In the lab, NbO (Pm-3m) shows a Sommerfeld coefficient of 2.48 mJ/(mol K²) (ordered defect NaCl) and a band gap of 0 eV (NaCl type, a metal, no gap). PBEsol+DMFT at 600 K, paramagnetic predicts that NbO (space group Pm-3m) has an effective mass enhancement from dynamical mean-field theory of 1.13, a Sommerfeld coefficient γ per formula unit from DMFT of 2.6 mJ/(mol K²), a DMFT instantaneous local magnetic moment of 1.581 μ_B, a long-time local moment from DMFT of 0.12 μ_B and a DMFT-calculated electronic gap of the paramagnet of 0.0 eV.